| formula | symmetry | system | theory | result |
|---|---|---|---|---|
| ordered Sr0.6Ca0.4 | #166 | - | r2SCAN | magnetic moment 0.0 μB/atom |
| Th2B2C3 | Pnnm | - | r2SCAN | rms displacement along one axis at 0 K (Th) 0.027 Å; rms displacement along one axis at 0 K (B) 0.057 Å; rms displacement along one axis at 0 K (C) 0.057 Å |
| (210) BiPtTl surface | #216 | - | r2SCAN+rVV10 | surface energy 0.7 J/m2 |
| BeHgSe4Zn2 | #160 | +3% [0001] uniaxial strain | PET-OMat-S+D3(BJ) (machine-learned potential) | volume 23 Å³/atom |
| (001) Pb3Pd5 surface | #51 | - | r2SCAN | surface energy 0.9 J/m2 |
| CaZnNp2O8 | Cmmm | - | r2SCAN | magnetic moment 0.0 μB/atom |
| NiO6Sb2 | #136 | Sb 3d5/2 level | r2SCAN+U | binding energy from the valence band top 528.50 eV |
| F12Ge5 | #14 | - | r2SCAN+rVV10 shifted to the HSE06 gap | refractive index at long wavelengths 1.67; electronic permittivity 2.78; refractive index at 589 nm 1.69; birefringence at long wavelengths 0.008; birefringence at 589 nm 0.009; Abbe number 36 |